Calculated properties

tetragonal Ba₃₅GdGe₁₆O₄ in P4/m, #83 / DFT-r2SCAN / conventional cell volume (56 atoms) 2010 Å³
MgFeO$_3$ in R$\bar{3}$ / SevenNet-l3i5 (machine-learned potential) / conventional cell volume (hexagonal axes, 30 atoms) 313.5 Å³
SiO2 in C2/m / DFT-r2SCAN / conventional cell volume (144 atoms) 1676 Å³ / volume per atom 11.64 Å³
Zn3V2O8 in Cmce / r2SCANh / conventional cell volume 572.5 Å³ / number of atoms in the cell 52
SiSn in Pm$\bar{3}$m / GFN1-xTB (tight binding) / conventional cell volume 34.40 Å³ / number of formula units Z 1
β-Ti$_3$Au in Pm$\bar{3}$n / DFT-HSE06 (remark: in a magnetic state that probably isn't this functional's lowest, since another run in it finds one of lower formation energy) / conventional cell volume (Z = 2) 130.9 Å³
Ti3Ru in Immm / MACE-MPA-0 (machine-learned potential) / conventional cell volume (Z = 2) 124.8 Å³
BaInSnH in P3m1 / r2SCAN+rVV10 / conventional cell volume 105.0 Å³ / number of formula units Z 1
ordered PbS$_{0.4}$Se$_{0.6}$ in R$\bar{3}$m / DFT-r2SCAN / conventional cell volume (hexagonal axes, 30 atoms) 849.3 Å³ / volume per atom 28.31 Å³
BaCuSF (barium copper sulfide fluoride) in P4/nmm / PET-OMAD-S (machine-learned potential) / conventional cell volume 146.8 Å³ / number of formula units Z 2 / volume per atom 18.35 Å³
Cd$_5$BeS$_4$Se$_2$ in Pmm2 / BEEF-vdW / conventional cell volume 305.3 Å³ / number of formula units Z 1 / volume per atom 25.44 Å³
LiBaPuO$_5$ in C2/c / r2SCAN+U / conventional cell volume (32 atoms) 509.1 Å³
LaRh$_4$As$_3$ in P4/mmm / DFT-r2SCAN / conventional cell volume (Z = 1) 142.6 Å³
Nb$_2$AlC in R3m / DFT-PBEsol / conventional cell volume (hexagonal axes) 171.9 Å³ / number of formula units Z 3
Li$_3$InAl$_4$Te$_8$ in P$\bar{4}$ / DFT-r2SCAN / conventional cell volume 520.6 Å³ / number of formula units Z 1
Cr$_2$CdC in R3m / r2SCAN+rVV10 / conventional cell volume (hexagonal axes) 152.4 Å³ / number of formula units Z 3 / volume per atom 12.70 Å³
AlNbCN in P3m1 / PET-MAD-S 1.6 (machine-learned potential) / conventional cell volume (Z = 1) 50.23 Å³ / volume per atom 12.56 Å³
Ag$_8$Hg$_3$Ge$_4$OsTe$_8$S$_8$ in P1 / r2SCANh / conventional cell volume 854.1 Å³ / number of atoms in the cell 32
Cs$_2$PdCl$_6$ (cesium hexachloropalladate) in Fm$\bar{3}$m / DFT-PBEsol / conventional cell volume (Z = 4) 1052 Å³
NbS$_3$ (niobium trisulphide) in P2$_1$/m / r2SCAN+rVV10 / conventional cell volume 148.7 Å³ / number of atoms in the cell 8
LiTiTe$_2$ in P$\bar{3}$m1 / r2SCAN+D4 / conventional cell volume 94.16 Å³ / number of formula units Z 1
Rb$_2$YBiTe$_4$ in P2/m / PET-OMat-S (machine-learned potential) / conventional cell volume (8 atoms) 312.6 Å³
Rb3MnCl7 in P4/mbm / r2SCAN+U+rVV10 / conventional cell volume (22 atoms) 620.0 Å³
TiTaWMo in Cmm2 / SG4 / conventional cell volume (8 atoms) 128.4 Å³
Ge (germanium) in R$\bar{3}$m / GFN1-xTB (tight binding) / conventional cell volume (hexagonal axes) 59.38 Å³ / number of atoms in the cell 3 / volume per atom 19.79 Å³
La$_2$GaGe$_2$ in C2/c / DFT-r2SCAN / conventional cell volume 490.6 Å³ / number of formula units Z 4
NaLuO$_2$ in I4$_1$/amd / DFT-PBE / conventional cell volume 203.4 Å³ / number of formula units Z 4 / volume per atom 12.71 Å³
ordered Ta$_{0.5}$Nb$_{0.5}$SbO$_5$ in Amm2 / HISS / conventional cell volume 465.5 Å³ / number of atoms in the cell 28 / volume per atom 16.62 Å³
3C-carborundum in F$\bar{4}$3m / HSE12s / conventional cell volume (Z = 4) 81.63 Å³
Nb$_2$CuSn in P4/mmm / DFT (LDA) / conventional cell volume (Z = 1) 65.37 Å³
InGa3N3As in P3m1 / GFN1-xTB (tight binding) / conventional cell volume 131.0 Å³ / number of atoms in the cell 8 / volume per atom 16.37 Å³
fcc Fe in Fm-3m / AM05 (remark: not the ground state; doubtful) / conventional cell volume 39.20 Å³ / number of atoms in the cell 4 / volume per atom 9.801 Å³